Calculated properties

NiZr(BO3)2 (space group R-3); r²SCAN; mean atomic volume 9.7 Å³ per atom